{"compound": "CeCm(PO4)2", "space_group": "I-4m2", "method": "r²SCAN+U", "E_above_hull [meV atom⁻¹]": 24, "density ρ [g cm⁻³]": 6.04, "net magnetisation [μB per formula unit]": 6}
{"compound": "CH3NH3InI3", "space_group": "Pm", "method": "r²SCAN+rVV10", "lightness in the CIE L*a*b* color space": 41, "a*": 1, "CIELAB b* (+ yellow, − blue)": -7, "C* value in CIELAB color space": 7}
{"compound": "BaGaO(BO3)", "space_group": "Pccn", "method": "r2SCAN meta-GGA", "main component V_zz of the EFG tensor at Ba [×10²¹ V/m²]": -5.98, "EFG asymmetry parameter η at the Ba site": 0.85, "Ba quadrupolar coupling constant C_Q (absolute value) [MHz]": 34.2, "frequency of the uppermost Ba NQR line [MHz]": 19.0, "main component V_zz of the EFG tensor at Ga [×10²¹ V/m²]": -2.89, "EFG asymmetry parameter η at the Ga site": 0.56}
{"compound": "La2Pd3Ga4Si", "space_group": "P-4m2", "method": "r2SCAN meta-GGA", "main component V_zz of the EFG tensor at La [×10²¹ V/m²]": 6.13, "EFG asymmetry parameter η at the La site": 0.85, "La quadrupolar coupling constant C_Q (absolute value) [MHz]": 30.5, "frequency of the uppermost La NQR line [MHz]": 6.03, "main component V_zz of the EFG tensor at Si [×10²¹ V/m²]": -3.90, "EFG asymmetry parameter η at the Si site": 0.00}
{"compound": "NiPd2Pt2", "space_group": "R-3m", "method": "r2SCAN meta-GGA", "average volume per atom [Å³ per atom]": 14.4}
{"compound": "Al2VO5", "space_group": "Cmcm", "method": "r²SCAN+U", "E_above_hull [meV atom⁻¹]": 41, "density ρ [g cm⁻³]": 3.82}
{"compound": "Mg4BeSe5", "space_group": "I-4", "system": "temperature: 300", "method": "r²SCAN+rVV10", "c-axis lattice thermal conductivity at 300 K from the Boltzmann transport equation with r2SCAN [W m⁻¹ K⁻¹]": 15.07, "κ_L enhancement of the isotopically pure crystal over natural abundance at 300 K in r2SCAN with van der Waals interactions [%]": 7.2}
{"compound": "Np2OCl8", "space_group": "Immm", "method": "r²SCAN+rVV10", "m_h* (∥ a) [m₀]": 2.1}
{"compound": "CsGeSe3", "space_group": "P-1", "method": "TASK", "remark": "doubtful", "m_h* (harmonic average over directions) [m₀]": 1.905}
{"compound": "Y3SbS", "space_group": "Pnma", "method": "r²SCAN+rVV10", "partial DOS of Y 4d states at E_F per eV and Y atom": 0.55, "partial DOS of Sb 5s states at E_F per eV and Sb atom": 0.014, "partial DOS of Sb 5p states at E_F per eV and Sb atom": 0.049, "partial DOS of S 3p states at E_F per eV and S atom": 0.051}
{"compound": "(001) NdFeSi surface", "space_group": "P4/nmm", "system": "terminated by Nd over Si", "method": "r2SCAN meta-GGA", "remark": "4f moments left out", "magnetization integrated within the sphere around each topmost Fe atom [μB]": 2.31}
{"compound": "KAlP4O12", "space_group": "C2/m", "system": "T = 300 K", "method": "r2SCAN meta-GGA", "frequency ω at which the normalized cumulative κ_L of 100 nm grains reaches 90% [cm^-1]": 457}
{"compound": "magnesite (MgCO3)", "method": "r2SCAN meta-GGA", "max. phonon frequency [cm^-1]": 1606, "maximum ω_LO(Γ) [cm^-1]": 1606, "⟨ω_ph⟩ [cm^-1]": 600, "Debye temperature from the mean phonon frequency [K]": 1151, "max. phononic bandgap width [cm^-1]": 332, "zero-point energy (ZPE) [meV atom⁻¹]": 111.6, "lab value": "Debye temperature = 746.8 K (single crystal, 298 K, from elastic constants, Hill average from single-crystal elastic constants, ultrasonic pulse)"}
{"compound": "Sr8PdIn2", "space_group": "C2/m", "method": "r2SCAN meta-GGA", "partial DOS of Sr 4d states at E_F per eV and Sr atom": 0.60, "partial DOS of Pd 4d states at E_F per eV and Pd atom": 0.084, "partial DOS of In 5s states at E_F per eV and In atom": 0.017, "partial DOS of In 5p states at E_F per eV and In atom": 0.62}
{"compound": "MnRuAl2", "space_group": "P4/mmm", "system": "99Ru Mössbauer spectrum", "method": "r2SCAN meta-GGA", "isomeric shift of ruthenium referred to Ru metal [mm/s]": -0.43, "Ru Mössbauer quadrupole coupling constant e²qQ [mm/s]": -0.37, "main component V_zz of the EFG tensor at Ru [×10²¹ V/m²]": -4.76, "EFG asymmetry parameter η at the Ru site": 0.46}
{"compound": "K3LaCe2Se6", "space_group": "C2/m", "method": "r²SCAN+rVV10", "formation enthalpy [eV per atom]": -2.05}
{"compound": "TiSn3S8", "space_group": "P3m1", "system": "-2% axial strain in the [1-100] direction", "method": "HSE06+D3(BJ)", "calculated min. direct gap [eV]": 1.318}
{"compound": "PtAu2Hg", "space_group": "Cmm2", "method": "PET-OMat-S (machine-learned potential)", "average volume per atom [Å³ per atom]": 18.1}
{"compound": "BaAgInSn2", "space_group": "I4mm", "method": "r2SCAN meta-GGA", "lightness in the CIE L*a*b* color space": 79, "a*": 1, "CIELAB b* (+ yellow, − blue)": 1, "C* value in CIELAB color space": 1}
{"compound": "PbB2O3F2", "space_group": "P31m", "system": "electrons in the conduction band", "method": "r²SCAN with spin–orbit coupling", "(S²σ/τ)_max at T = 300 K [×10¹⁰ W/(m K² s)]": 15, "(S²σ/τ)_max at T = 600 K [×10¹⁰ W/(m K² s)]": 26, "(S²σ/τ)_max at T = 900 K [×10¹⁰ W/(m K² s)]": 27}
{"compound": "AgTeF5", "space_group": "Pnma", "method": "r²SCAN+rVV10", "E_above_hull [meV atom⁻¹]": 0.0, "atomization energy per atom [eV per atom]": 3.44, "density ρ [g cm⁻³]": 5.52, "formation energy with SOC [eV per atom]": -1.980}
{"compound": "Ag3SbSe4", "space_group": "I-42m", "method": "r²SCAN with spin–orbit coupling", "remark": "The undoped crystal's own electrons and holes change the coefficient by 10 μV/K or more up to 10¹⁹ per cm³ at 300 K, up to 10²⁰ at 600 K and up to 10²⁰ at 900 K, and the second set's often at heavier doping and lower temperature too. Those values, of which some even have their sign reversed, hang on the gap, and on giving electrons and holes the same relaxation time. r2SCAN can close a real gap. HSE06 gives these bands a gap of 0.45 eV", "electrical conductivity per relaxation time σ/τ of the undoped material at 300 K [×10¹⁸ per Ω m s]": 0.55, "electrical conductivity per relaxation time σ/τ of the undoped material at 600 K [×10¹⁸ per Ω m s]": 1.6, "electrical conductivity per relaxation time σ/τ of the undoped material at 900 K [×10¹⁸ per Ω m s]": 3.3}
{"compound": "Na3CrH6", "space_group": "R-3", "system": "substitutional Cd on the Cr site, on 1 of 7 sublattice sites", "method": "DD-RSH-CAM", "calculated widest band gap in the vicinity of the Fermi level [eV]": 3.162, "net spin magnetic moment per cell [μB]": 17, "maximum site-projected spin moment [μB]": 3.151}
{"compound": "TiMnCo2", "space_group": "P4/mmm", "method": "r2SCAN meta-GGA", "lightness in the CIE L*a*b* color space": 80, "a*": -2, "CIELAB b* (+ yellow, − blue)": -1, "C* value in CIELAB color space": 2}
{"compound": "TaOI2", "space_group": "C2/m", "system": "substitutional Cl on the O site", "method": "DD-RSH-CAM", "remark": "further charges may be stable", "(0/1+) CTL above the VBM [eV]": 1.64, "(0/1+) CTL below the CBM [eV]": 0.47, "(1-/0) CTL above the VBM [eV]": 1.99, "(1-/0) CTL below the CBM [eV]": 0.13}
{"compound": "C2H6BiN9OS", "space_group": "P-1", "system": "electrons in the conduction band", "method": "r²SCAN with spin–orbit coupling", "Seebeck coefficient at 900 K and a carrier concentration of 1e+18 cm⁻³ [μV/K]": -739, "Seebeck coefficient at 900 K and a carrier concentration of 1e+19 cm⁻³ [μV/K]": -540, "Seebeck coefficient at 900 K and a carrier concentration of 1e+20 cm⁻³ [μV/K]": -341, "Seebeck coefficient at 900 K and a carrier concentration of 1e+21 cm⁻³ [μV/K]": -135}
{"compound": "Y3Zn4Ge4", "space_group": "Immm", "method": "r2SCAN meta-GGA", "reflectivity (450 nm) [%]": 49, "reflectivity (550 nm) [%]": 48, "reflectivity (633 nm) [%]": 52, "reflectivity (650 nm) [%]": 53}
{"compound": "CaLaNiSi", "space_group": "R3m", "method": "r²SCAN+rVV10", "real part ε_1 of the complex permittivity for 633 nm light": -3.3, "imaginary part of the dielectric constant at a wavelength of 633 nm": 11}
{"compound": "TiVNi6", "space_group": "P-6m2", "method": "r2SCAN meta-GGA", "worst-axis ρ_0λ [×10⁻¹⁶ Ω m²]": 27.0, "transport spin polarization P_t [%]": 32}
{"compound": "scandium diboride (10-11) [P6/mmm] deposited on Ti3InN (100) [Pm-3m]", "method": "r²SCAN+rVV10", "work of interfacial separation [J/m2]": 3.39, "closest atomic contact across the interface [Å]": 1.63, "Φ(ScB2) − Φ(Ti3InN) [eV]": 0.12}
{"compound": "TlV5S8", "space_group": "Cm", "method": "r2SCAN meta-GGA", "rms vibrational amplitude of thallium along a single axis at T = 0 K [Å]": 0.051, "rms vibrational amplitude of vanadium along a single axis at T = 0 K [Å]": 0.044, "rms vibrational amplitude of sulfur along a single axis at T = 0 K [Å]": 0.048}
{"compound": "Sr4GeSi3", "space_group": "Pmm2", "method": "PET-MAD-S 1.6 (machine-learned potential)", "average volume per atom [Å³ per atom]": 28.0}